Calculated properties

We ran rev-vdW-DF2 on GeH in P-3m1, no. 164 and found that its unit cell volume is 70.62 Å³, its number of formula units Z is 2 and its volume per atom is 17.65 Å³.
We ran rigid-ion Morse (force field) on SnO2 in P1, no. 1 and found that its unit cell volume (Z = 4) is 383.3 Å³.
We ran DFT (PBEsol) on Hf2N2Po in P-3m1, no. 164 and found that its unit cell volume (Z = 1) is 83.40 Å³.
We ran PET-OMat-S (machine-learned potential) on ZrCo2Ge in Immm and found that its unit cell volume is 111.9 Å³ and its number of atoms in the cell is 8.
We ran DFT (PBEsol) on CaIn2Sn in P4/mmm, no. 123 and found that its unit cell volume (4 atoms) is 100.9 Å³.
We ran PET-MAD-S 1.6 (machine-learned potential) on Ge2SiC in Cm, no. 8 and found that its unit cell volume (16 atoms) is 256.1 Å³.
We ran r2SCAN+U+rVV10 on MoO(HSO4)(SO4) in P21/c and found that its unit cell volume (52 atoms) is 617.2 Å³.
We ran DFT (PBEsol) on HfTaN in P4/nmm, no. 129 and found that its unit cell volume (6 atoms) is 83.10 Å³ and its volume per atom is 13.85 Å³.
We ran DFT (r2SCAN) on KAg3P in P63/mmc and found that its unit cell volume (10 atoms) is 230.1 Å³.
We ran DFT (r2SCAN) on ScZrFe4 in F-43m and found that its unit cell volume is 353.5 Å³ and its number of formula units Z is 4.
When PtBe12 in I4/mmm, no. 139 is calculated with r2SCAN+rVV10, the unit cell volume is 217.9 Å³ and the number of atoms in the cell is 26.
When Nb2Fe5GeB2 in P4/mbm, no. 127 is calculated with DFT (r2SCAN), the unit cell volume is 221.0 Å³, the number of atoms in the cell is 20 and the volume per atom is 11.05 Å³.